At the DFT (r2SCAN) level, ThAl$_{3}$ in P6$_{3}$/mmc, hexagonal shows a unit cell volume (8 atoms) of 169.8 Å³.

At the SevenNet-0 (machine-learned potential) level, BaMgCu$_{2}$P$_{2}$ in P$\bar{3}$m1, trigonal shows a unit cell volume of 114.4 Å³ and a number of formula units Z of 1.

At the r2SCAN+rVV10 level, MgBe$_{2}$Cl$_{6}$ in C2, monoclinic shows a unit cell volume of 754.9 Å³ and a number of formula units Z of 4.

According to WC, AlP in P6$_{3}$/mmc, hexagonal has a unit cell volume (4 atoms) of 77.91 Å³ and a volume per atom of 19.48 Å³.

According to DFT-PBEsol, CoGa$_{3}$ in P4$_{2}$/mnm, tetragonal has a unit cell volume (16 atoms) of 244.6 Å³ and a volume per atom of 15.29 Å³.

At the r2SCAN+D4 level, Y$_{2}$S$_{3}$ in R$\bar{3}$m, rhombohedral shows a unit cell volume (hexagonal axes) of 384.0 Å³ and a number of atoms in the cell of 15.

At the HISS level, TiZrIn in I4mm shows a unit cell volume (Z = 2) of 122.2 Å³.

At the r2SCAN+rVV10 level, Tl$_{5}$IBr$_{4}$ in I4/mmm, tetragonal shows a unit cell volume of 744.4 Å³, a number of atoms in the cell of 20 and a volume per atom of 37.22 Å³.

According to rVV10, SnPb3O4 in I4mm has a unit cell volume (16 atoms) of 323.9 Å³.

According to r2SCAN+U, Tl4PbCdV6O24 in C2/m has a unit cell volume (Z = 2) of 1045 Å³ and a volume per atom of 14.51 Å³.

According to revPBE+D3, orthorhombic SrBi$_{2}$Nb$_{2}$O$_{9}$ has a unit cell volume of 767.2 Å³ and a number of formula units Z of 4.

At the DFT (r2SCAN) level, Cs$_{2}$Pt$_{3}$Se$_{4}$ in Fmmm, orthorhombic shows a unit cell volume (36 atoms) of 1077 Å³.

At the r2SCAN+U level, La$_{3}$TiO$_{6}$ in Cmc2$_{1}$, orthorhombic shows a unit cell volume (Z = 4) of 646.0 Å³ and a volume per atom of 16.15 Å³.

At the DFT-PBEsol level, Ba6SnSiO10 in I-42m shows a unit cell volume (36 atoms) of 617.1 Å³.

According to DFT-PBEsol, MgZn$_{3}$Te$_{4}$ in Amm2, orthorhombic has a unit cell volume of 492.4 Å³, a number of formula units Z of 2 and a volume per atom of 30.77 Å³.

At the DFT (r2SCAN) level, Hf2ZrTiSi4 in Pm shows a unit cell volume of 132.8 Å³ and a number of formula units Z of 1.